Calculated properties

r2SCAN shifted to the HSE06 gap run on AgPdSbS3 (P212121) finished: calculated absorption onset relative to the band gap = 0.14 eV, direct absorption onset at α = 10 μm⁻¹ = 2.00 eV, coefficient of direct absorption for 589 nm light = 16 per μm, ideal solar cell efficiency for a 0.5 μm thick absorber with direct absorption only = 25.8 %
r2SCAN shifted to the HSE06 gap with spin–orbit coupling run on K₂PbCd₂Te₄ (C2/m) finished: calculated absorption onset relative to the band gap = 0.26 eV, direct absorption onset at α = 10 μm⁻¹ = 2.33 eV, coefficient of direct absorption for 589 nm light = 3.4 per μm, ideal solar cell efficiency for a 0.5 μm thick absorber with direct absorption only = 21.6 %
r2SCAN+rVV10 shifted to the HSE06 gap run on Na₂ZrGeTe₄ (P2/m) finished: calculated absorption onset relative to the band gap = 0.66 eV, direct absorption onset at α = 10 μm⁻¹ = 1.41 eV, coefficient of direct absorption for 589 nm light = 35 per μm, ideal solar cell efficiency for a 0.5 μm thick absorber with direct absorption only = 8.9 %
r2SCAN shifted to the HSE06 gap run on PbEuZr₂O₆ (Imm2) finished: calculated absorption onset relative to the band gap = 0.03 eV, direct absorption onset at α = 10 μm⁻¹ = 2.39 eV, coefficient of direct absorption for 589 nm light = 3.2 per μm, ideal solar cell efficiency for a 0.5 μm thick absorber with direct absorption only = 23.4 %
r2SCAN shifted to the HSE06 gap run on AgMn(SeO₄)₂ (C2/m) finished: calculated absorption onset relative to the band gap = 0.04 eV, direct absorption onset at α = 10 μm⁻¹ = 2.38 eV, coefficient of direct absorption for 589 nm light = 1.8 per μm, ideal solar cell efficiency for a 0.5 μm thick absorber with direct absorption only = 19.5 %
r2SCAN+U shifted to the HSE06 gap run on RbKFeO₃ (P1̄) finished: calculated absorption onset relative to the band gap = 0.01 eV, direct absorption onset at α = 10 μm⁻¹ = 2.87 eV, coefficient of direct absorption for 589 nm light = 0.00 per μm, ideal solar cell efficiency for a 0.5 μm thick absorber with direct absorption only = 12.5 %
r2SCAN+rVV10 shifted to the HSE06 gap run on Rb₂SrCd₂Te₄ (C2/m) finished: calculated absorption onset relative to the band gap = 0.13 eV, direct absorption onset at α = 10 μm⁻¹ = 3.36 eV, coefficient of direct absorption for 589 nm light = 0.00 per μm, ideal solar cell efficiency for a 0.5 μm thick absorber with direct absorption only = 16.0 %
r2SCAN+rVV10 shifted to the HSE06 gap run on CsSm2CuSe4 (Cmcm) (remark: 4f levels left out) finished: calculated absorption onset relative to the band gap = 0.46 eV, direct absorption onset at α = 10 μm⁻¹ = 3.17 eV, coefficient of direct absorption for 589 nm light = 1.1 per μm, ideal solar cell efficiency for a 0.5 μm thick absorber with direct absorption only = 14.6 %
r2SCAN shifted to the HSE06 gap run on AgBi2RhO6 (R3) finished: calculated absorption onset relative to the band gap = 0.00 eV, direct absorption onset at α = 10 μm⁻¹ = 1.02 eV, coefficient of direct absorption for 589 nm light = 32 per μm, ideal solar cell efficiency for a 0.5 μm thick absorber with direct absorption only = 30.9 %
r2SCAN shifted to the HSE06 gap with spin–orbit coupling run on CsKPo (P4/nmm) finished: calculated absorption onset relative to the band gap = 0.22 eV, direct absorption onset at α = 10 μm⁻¹ = 2.87 eV, coefficient of direct absorption for 589 nm light = 3.5 per μm, ideal solar cell efficiency for a 0.5 μm thick absorber with direct absorption only = 23.2 %
r2SCAN+rVV10 shifted to the HSE06 gap run on KPt₂Te₃ (R3̄m) finished: calculated absorption onset relative to the band gap = 0.03 eV, direct absorption onset at α = 10 μm⁻¹ = 1.62 eV, coefficient of direct absorption for 589 nm light = 33 per μm, ideal solar cell efficiency for a 0.5 μm thick absorber with direct absorption only = 26.3 %
r2SCAN+rVV10 shifted to the HSE06 gap run on K₂NaAlSb₂ (Ibam) finished: calculated absorption onset relative to the band gap = 0.46 eV, direct absorption onset at α = 10 μm⁻¹ = 2.32 eV, coefficient of direct absorption for 589 nm light = 1.1 per μm, ideal solar cell efficiency for a 0.5 μm thick absorber with direct absorption only = 16.9 %
r2SCAN+U shifted to the HSE06 gap run on CuMnAu₂O₆ (C2/c) finished: calculated absorption onset relative to the band gap = 0.10 eV, direct absorption onset at α = 10 μm⁻¹ = 1.18 eV, coefficient of direct absorption for 589 nm light = 21 per μm, ideal solar cell efficiency for a 0.5 μm thick absorber with direct absorption only = 29.3 %
r2SCAN+rVV10 shifted to the HSE06 gap run on Rb3KAg2As2 (Pm) finished: calculated absorption onset relative to the band gap = 0.33 eV, direct absorption onset at α = 10 μm⁻¹ = 2.41 eV, coefficient of direct absorption for 589 nm light = 0.54 per μm, ideal solar cell efficiency for a 0.5 μm thick absorber with direct absorption only = 18.7 %
r2SCAN shifted to the HSE06 gap run on GaVMo₃S₈ (R3m) finished: calculated absorption onset relative to the band gap = 0.00 eV, direct absorption onset at α = 10 μm⁻¹ = 0.70 eV, coefficient of direct absorption for 589 nm light = 23 per μm, ideal solar cell efficiency for a 0.5 μm thick absorber with direct absorption only = 14.0 %
r2SCAN+rVV10 shifted to the HSE06 gap run on Cs₆MoP₄ (P6₃mc) finished: calculated absorption onset relative to the band gap = 0.54 eV, direct absorption onset at α = 10 μm⁻¹ = 1.88 eV, coefficient of direct absorption for 589 nm light = 19 per μm, ideal solar cell efficiency for a 0.5 μm thick absorber with direct absorption only = 18.8 %
r2SCAN+rVV10 shifted to the HSE06 gap run on RaPb₂O₂Te (P2₁/m) finished: calculated absorption onset relative to the band gap = 0.27 eV, direct absorption onset at α = 10 μm⁻¹ = 2.69 eV, coefficient of direct absorption for 589 nm light = 0.00 per μm, ideal solar cell efficiency for a 0.5 μm thick absorber with direct absorption only = 12.4 %
r2SCAN shifted to the HSE06 gap run on SrZrN₂ (R3̄m) finished: calculated absorption onset relative to the band gap = 0.56 eV, direct absorption onset at α = 10 μm⁻¹ = 1.92 eV, coefficient of direct absorption for 589 nm light = 15 per μm, ideal solar cell efficiency for a 0.5 μm thick absorber with direct absorption only = 16.9 %
r2SCAN+U shifted to the HSE06 gap run on CaV₄O₈ (C2/m) finished: calculated absorption onset relative to the band gap = 0.00 eV, direct absorption onset at α = 10 μm⁻¹ = 1.87 eV, coefficient of direct absorption for 589 nm light = 12 per μm, ideal solar cell efficiency for a 0.5 μm thick absorber with direct absorption only = 27.0 %
r2SCAN+rVV10 shifted to the HSE06 gap run on AgHg₂PaBr₆ (P3̄m1) finished: calculated absorption onset relative to the band gap = 0.07 eV, direct absorption onset at α = 10 μm⁻¹ = 2.68 eV, coefficient of direct absorption for 589 nm light = 4.5 per μm, ideal solar cell efficiency for a 0.5 μm thick absorber with direct absorption only = 22.6 %
r2SCAN+rVV10 shifted to the HSE06 gap run on Na3USn2Se6 (C2/m) finished: calculated absorption onset relative to the band gap = 0.16 eV, direct absorption onset at α = 10 μm⁻¹ = 1.94 eV, coefficient of direct absorption for 589 nm light = 13 per μm, ideal solar cell efficiency for a 0.5 μm thick absorber with direct absorption only = 28.4 %
r2SCAN+rVV10 shifted to the HSE06 gap run on PtTeBr₂ (P1̄) finished: calculated absorption onset relative to the band gap = 0.40 eV, direct absorption onset at α = 10 μm⁻¹ = 2.00 eV, coefficient of direct absorption for 589 nm light = 19 per μm, ideal solar cell efficiency for a 0.5 μm thick absorber with direct absorption only = 21.0 %
r2SCAN shifted to the HSE06 gap run on Rb₂TlPbF₆ (C2) finished: calculated absorption onset relative to the band gap = 0.35 eV, direct absorption onset at α = 10 μm⁻¹ = 1.17 eV, coefficient of direct absorption for 589 nm light = 0.0088 per μm, ideal solar cell efficiency for a 0.5 μm thick absorber with direct absorption only = 15.4 %
r2SCAN+rVV10 shifted to the HSE06 gap run on BaAgScSe3 (Pnma) finished: calculated absorption onset relative to the band gap = 0.28 eV, direct absorption onset at α = 10 μm⁻¹ = 2.87 eV, coefficient of direct absorption for 589 nm light = 1.0 per μm, ideal solar cell efficiency for a 0.5 μm thick absorber with direct absorption only = 18.0 %
r2SCAN+rVV10 shifted to the HSE06 gap run on AuTcBr₆ (C2/m) finished: calculated absorption onset relative to the band gap = 0.07 eV, direct absorption onset at α = 10 μm⁻¹ = 1.35 eV, coefficient of direct absorption for 589 nm light = 7.8 per μm, ideal solar cell efficiency for a 0.5 μm thick absorber with direct absorption only = 30.9 %
r2SCAN+rVV10 shifted to the HSE06 gap run on Tl₂CuPa₂S₆ (C2/m) finished: calculated absorption onset relative to the band gap = 0.00 eV, direct absorption onset at α = 10 μm⁻¹ = 1.06 eV, coefficient of direct absorption for 589 nm light = 2.8 per μm, ideal solar cell efficiency for a 0.5 μm thick absorber with direct absorption only = 29.7 %
r2SCAN+rVV10 shifted to the HSE06 gap run on BaSe₂ (I4₁/amd) finished: calculated absorption onset relative to the band gap = 0.58 eV, direct absorption onset at α = 10 μm⁻¹ = 3.00 eV, coefficient of direct absorption for 589 nm light = 0.86 per μm, ideal solar cell efficiency for a 0.5 μm thick absorber with direct absorption only = 13.4 %
r2SCAN+rVV10 shifted to the HSE06 gap run on CaPaUS₆ (P3̄1c) finished: calculated absorption onset relative to the band gap = 0.46 eV, direct absorption onset at α = 10 μm⁻¹ = 3.28 eV, coefficient of direct absorption for 589 nm light = 0.00 per μm, ideal solar cell efficiency for a 0.5 μm thick absorber with direct absorption only = 7.9 %
r2SCAN shifted to the HSE06 gap run on CaGdCuSe₂S (Cmcm) finished: calculated absorption onset relative to the band gap = 0.62 eV, direct absorption onset at α = 10 μm⁻¹ = 3.16 eV, coefficient of direct absorption for 589 nm light = 0.00 per μm, ideal solar cell efficiency for a 0.5 μm thick absorber with direct absorption only = 10.4 %
r2SCAN+U shifted to the HSE06 gap run on Mn3Fe3Te2O16 (P1) finished: calculated absorption onset relative to the band gap = 0.35 eV, direct absorption onset at α = 10 μm⁻¹ = 3.69 eV, coefficient of direct absorption for 589 nm light = 0.00 per μm, ideal solar cell efficiency for a 0.5 μm thick absorber with direct absorption only = 12.2 %
r2SCAN shifted to the HSE06 gap run on SrB₂C₂ (I4/mcm) finished: calculated absorption onset relative to the band gap = 0.97 eV, direct absorption onset at α = 10 μm⁻¹ = 1.87 eV, coefficient of direct absorption for 589 nm light = 80 per μm, ideal solar cell efficiency for a 0.5 μm thick absorber with direct absorption only = 10.5 %
r2SCAN shifted to the HSE06 gap run on Na₄LiOsO₆ (C2/m) finished: calculated absorption onset relative to the band gap = 0.09 eV, direct absorption onset at α = 10 μm⁻¹ = 1.64 eV, ideal solar cell efficiency for a 0.5 μm thick absorber with direct absorption only = 20.8 %